Calculated properties

formula	space group	system	method	remark	result
monoclinic Co5 Mo1 Ru1 W1	No. 5	-2.4% uniaxial strain along [010], other dimensions held	r²SCAN	doubtful	strain-induced change in total energy 11.59 meV per atom
cubic Hf1 Ir1 Mg1 Ni1	No. 216	-	r²SCAN	-	occupation n_5d per Hf atom 3.2; occupied Hf 5d band center relative to the Fermi level -3.06 eV; occupation n_3d per Ni atom 8.9; occupied Ni 3d band center relative to the Fermi level -1.97 eV; occupation n_5d per Ir atom 8.2; occupied Ir 5d band center relative to the Fermi level -3.15 eV
tetragonal Li2 Mg1 Sn1 Te4	No. 82	at 2 GPa	WC	-	lowest q = 0 optical phonon frequency ν$_{opt}$ (minus sign if imaginary) 19.72 cm^-1
Sc3Mg2Hf2	Cmmm	-	r²SCAN	-	resistivity–mean free path product along the worst axis 37.3 ×10⁻¹⁶ Ω m²
tetragonal Bi1 Gd2 N1	No. 129	-	r²SCAN	-	DOS near E$_F$ (about ±0.2 eV) 0.067 states/eV per atom; degree of spin polarisation around E$_F$ 92.51 %; largest atomic spin magnetic moment 6.802 μB
rhombohedral Br3 Sc1	No. 148	-	r2SCAN+rVV10 shifted to the HSE06 gap	-	direct absorption edge (α = 1 μm⁻¹) 4.39 eV; calculated onset–gap separation (E$_{onset}$ − E$_{gap}$) 0.21 eV; direct absorption edge (α = 10 μm⁻¹) 4.46 eV; α$_{direct}$ at λ = 589 nm 0.00 per μm; ideal PCE at 0.5 μm absorber thickness (direct transitions only) 0.0 %
tetragonal Fe1 Mn3 Pd12	No. 123	-	r²SCAN	-	mean atomic volume 14.7 Å^3/atom
tetragonal O8 Ta1 Ti2 Y1	No. 119	-	r²SCAN	-	electron effective mass 1.09 m0
trigonal Ga6 S1 Se5	No. 156	at 6 GPa	r2SCAN+D3(BJ)	-	lowest q = 0 optical phonon frequency ν$_{opt}$ (minus sign if imaginary) 29.73 cm^-1
orthorhombic As1 Cu3 S2 Se2	No. 42	-	r²SCAN	-	mean atomic volume 19.7 Å^3/atom
rhombohedral ordered Ga$_{0.8}$Al$_{0.2}$As$_{0.8}$Sb$_{0.2}$	No. 160	-	r²SCAN	-	a 4.078 Å; c 49.91 Å
MnTl3	P42/mnm	(102) surface	r²SCAN	-	γ$_{surf}$ 0.52 J m⁻²
ScN(100) (Fm$\bar{3}$m)/CdAs$_2$O$_6$(10$\bar{1}$0) (P$\bar{3}$1m)	-	-	r2SCAN+rVV10 with HSE06 band edges	-	valence band offset of the film with respect to the substrate 4.78 eV; conduction band offset of the film with respect to the substrate 1.48 eV
tetragonal Cr2 Pd9 V1	No. 123	-	r²SCAN	-	C$_{11}$ 218 GPa; C$_{12}$ 151 GPa; C$_{13}$ 145 GPa; C$_{33}$ 217 GPa; C$_{44}$ 96.0 GPa; C$_{66}$ 103 GPa
cubic Ge3 Pu1	No. 221	-	r²SCAN	-	D(E$_F$) with spin-orbit interaction 0.84 per eV per atom
orthorhombic Ag1 As1 O4 Sr1	No. 63	antisite Sr on the Ag sublattice, in equilibrium with the phases into which the crystal would decompose	r2SCAN with HSE06 band edges	-	defect formation energy of the +1 charge state for E$_F$ at the valence band edge -0.70 eV; defect formation energy of the 0 charge state for E$_F$ at the valence band edge 2.37 eV; defect formation energy of the -1 charge state for E$_F$ at the valence band edge 5.88 eV
Ruddlesden-Popper Ba$_3$Zr$_2$S$_7$	No. 139	-	r2SCAN+rVV10	-	electric field gradient (EFG) V$_{zz}$ at zirconium nuclei -1.27 ×10²¹ V/m²; asymmetry parameter η of the Zr EFG tensor 0.00; size of the Zr NMR quadrupolar coupling C$_Q$ 5.39 MHz; highest-frequency Zr NQR line 1.62 MHz
UFe4P12	Im-3	-	r2SCAN and PBEsol+U	-	wavenumber of the most intense infrared band 397 cm^-1; IR intensity of the most intense mode 9352 km/mol; total infrared absorption intensity 16843 km/mol; largest ω$_{LO}$ among the polar modes 454 cm^-1
cubic As1 Na3 S4	No. 217	-	r2SCAN + spin-orbit coupling	-	SO split-off energy 0.045 eV; valence-band spin splitting 0.00 meV; spin splitting of the conduction band 0.00 meV
monoclinic Ca1 F4 Ni1	No. 15	-	r2SCAN+U	-	bulk modulus K 86 GPa
rhombohedral Be2 F8 Tl1 V1	No. 148	-	HSE	-	largest sphere-integrated V moment magnitude 1.56 μB
cubic ordered Ga$_{0.25}$Al$_{0.75}$N	No. 215	native N interstitial, in the growth that favours it most	r2SCAN with HSE06 band edges	further charges may be stable	defect formation energy of the +3 charge state for E$_F$ at the valence band edge 2.81 eV; defect formation energy of the +2 charge state for E$_F$ at the valence band edge 2.87 eV; defect formation energy of the +1 charge state for E$_F$ at the valence band edge 3.56 eV; defect formation energy of the 0 charge state for E$_F$ at the valence band edge 5.89 eV; defect formation energy of the -1 charge state for E$_F$ at the valence band edge 9.22 eV; defect formation energy of the -2 charge state for E$_F$ at the valence band edge 14.71 eV
trigonal N2 Sc9 Sn3	No. 164	-	r²SCAN	-	mean atomic volume 19.2 Å^3/atom
monoclinic Ag3 K1 Na2 O6	No. 12	-	GGA-PBEsol	-	electron effective mass 0.61 m0
monoclinic Li5 O5 Pa1	No. 12	-	r²SCAN	-	calculated lowest direct energy gap with spin–orbit effects 3.64 eV
monoclinic Li1 Nb3 O8	No. 14	Ta interstitial	the study of a defect in DD-RSH-CAM (with r2SCAN's lattice and size correction)	-	DD-RSH-CAM acceptor transition level of the defect relative to the valence band maximum 5.03 eV
BaHf2N3	Immm	-	r²SCAN	-	size of the Hf NMR quadrupolar coupling C$_Q$ 523 MHz; highest-frequency Hf NQR line 112 MHz
InAl5N5As	P3m1	neutral N vacancy (site 2 of 5), 36-atom cell, from the pure elements	SCAN	doubtful: it includes the strain energy of another functional's geometry	defect formation energy 6.40 eV
trigonal Cd3 Hg1 Te6 Zn2	No. 156	at 0.5 GPa	HSE	without LO-TO splitting	ω$_{max}$(Γ) 190 cm^-1
monoclinic Cs3 Er1 Te3	No. 12	-	r²SCAN	-	shear modulus of elasticity 4 GPa; tensile modulus 11 GPa
monoclinic Hf2 N3 Zr2	No. 12	-	r²SCAN	-	middle principal plasma frequency normalised by the highest 0.85; solar absorptance α$_s$ (flat surface) 40 %; T$_{vis}$ (daylight, 10 nm thick film) 23 %; localised surface plasmon Q factor (−ε$_1$/ε$_2$) for 633 nm light 0.15; 633 nm reflectivity 60 %; reflectivity difference ΔR between polarisations at λ = 633 nm 4 points
CoTeBr	Pmmn	sheet, 2 layers	PBEsol+SOC	-	DOS near E$_F$ (about ±0.2 eV) 0.534 states/eV per atom; largest atomic spin magnetic moment 0.039 μB